DFT results

CaLa4Te5 in I4/mmm by r2SCAN+rVV10 -> imaginary part of the interband dielectric function at 3 eV 1.8, imaginary part of the interband dielectric function at 5 eV 9.2
SrCuZnGa2 in I-4m2 by r²SCAN -> imaginary part of the interband dielectric function at 0.5 eV 56, imaginary part of the interband dielectric function at 0.75 eV 27, imaginary part of the interband dielectric function at 1 eV 16, imaginary part of the interband dielectric function at 1.25 eV 16, imaginary part of the interband dielectric function at 1.5 eV 15, imaginary part of the interband dielectric function at 2 eV 13